Computed values

monoclinic Tc$_{2}$O$_{3}$Br$_{4}$ (No. 12)
functional: r²SCAN+rVV10
Tc–O nearest-neighbor distance: 1.82 Å
Tc–Br nearest-neighbor distance: 2.44 Å

monoclinic MnSn$_{3}$S$_{6}$ (No. 11)
functional: r2SCAN
Mn–S nearest-neighbor distance: 2.46 Å
Sn–S nearest-neighbor distance: 2.50 Å

monoclinic C$_{11}$H$_{17}$NO$_{2}$ (No. 4)
functional: r²SCAN+rVV10
H–O nearest-neighbor distance: 0.98 Å
H–N nearest-neighbor distance: 1.02 Å
C–H nearest-neighbor distance: 1.08 Å
distance between nearest carbon atoms: 1.39 Å

monoclinic Rb$_{9}$O$_{2}$ (No. 11)
functional: r²SCAN+rVV10
Rb–O nearest-neighbor distance: 2.68 Å

Pb2(HF2)(PF6)F2 (P-1)
functional: r²SCAN+rVV10
H–F nearest-neighbor distance: 1.14 Å
P–F nearest-neighbor distance: 1.61 Å
Pb–F nearest-neighbor distance: 2.33 Å

tetragonal HfTaNb$_{2}$ (No. 123)
functional: r2SCAN
Ta–Nb nearest-neighbor distance: 2.83 Å
Hf–Nb nearest-neighbor distance: 3.00 Å

orthorhombic Y$_{2}$NiAg$_{3}$ (No. 25)
functional: r2SCAN
Ni–Ag nearest-neighbor distance: 2.57 Å
distance between nearest silver atoms: 2.69 Å
Y–Ni nearest-neighbor distance: 2.89 Å
Y–Ag nearest-neighbor distance: 2.97 Å

Sr2MgNi3Sn4 (P-4m2)
functional: r2SCAN
Ni–Sn nearest-neighbor distance: 2.56 Å
Mg–Sn nearest-neighbor distance: 2.76 Å
Sr–Sn nearest-neighbor distance: 3.40 Å